Calculations on trigonal AlSiTe3 (space group P-31m) with r²SCAN, of the electrons alone, at long wavelengths yield a birefringence of 0.820 and a refractive index of 3.082. Calculations on defect pyrochlore AgSbO3 with r²SCAN, of the electrons alone, at long wavelengths yield a birefringence of 0.000 and a refractive index of 2.064. Calculations on rhombohedral NaTaO3 (space group R-3c) with r²SCANh, of the electrons alone, at long wavelengths yield a birefringence of 0.013 and a refractive index of 2.111. With r²SCANh, of the electrons alone, at long wavelengths, we obtain for triclinic HgTi2O5 (space group P-1) a birefringence of 0.260 and a refractive index of 1.851. Calculations on Mg(IO3)2·H2O (space group P21/c) with r²SCAN0, of the electrons alone, at long wavelengths yield a birefringence of 0.062 and a refractive index of 1.661. With HSE06, of the electrons alone, at long wavelengths, we obtain for monoclinic Ti3TeO8 (space group P2/c) a birefringence of 0.165 and a refractive index of 2.390. Calculations on triclinic Li4P2O7 (space group P-1) with HSE06, of the electrons alone, at long wavelengths yield a birefringence of 0.017 and a refractive index of 1.508. Calculations on monoclinic Li2Nb4O11 (space group C2/c) with r²SCANh, of the electrons alone, at long wavelengths yield a birefringence of 0.090 and a refractive index of 2.254.